First-principles data

We ran r2SCAN+U+rVV10 on CoAu<sub>2</sub>F<sub>8</sub> [C2/m, monoclinic] and found that its G is 23.8 GPa, its Young's modulus (Y) is 64.5 GPa, its Poisson ratio is 0.35, its crystallographic density D<sub>x</sub> is 7.11 g/cc, its bulk modulus is 65.4 GPa and its universal anisotropic index is 4.8.
We ran r²SCAN on Pd<sub>4</sub>AsS<sub>7</sub> [P2<sub>1</sub>, monoclinic] and found that its G is 32 GPa and its Young's modulus (Y) is 80 GPa.